DFT results

MgIr2B2 (space group I4/mmm)
functional: r2SCAN
unscreened intraband plasma energy: 3.34 eV
minimum Drude plasma frequency over polarization directions: 2.51 eV
lowest bulk plasmon energy: 8.94 eV
solar-weighted absorptance of an optically thick sample: 52 %
daylight transmittance of a 10 nm film: 17 %
width of the energy range where the principal components of Re ε differ in sign: 0.00 eV

ZnGa2S4 (space group P-42m)
functional: r2SCAN
E_form: -0.88 eV/atom

Ni9SbAs2 (space group P4/mmm)
functional: r2SCAN
plasma frequency ωp: 3.95 eV
√⟨v_F²⟩: 2.95 ×10⁵ m/s
ρλ: 11.5 ×10⁻¹⁶ Ω m²
smallest principal plasma frequency: 3.56 eV
largest principal value of ωp: 4.13 eV
ρλ product along the best axis: 10.3 ×10⁻¹⁶ Ω m²

MgTi2Zr intermetallic (space group P4mm)
functional: LAK
E_form: 0.04 eV/atom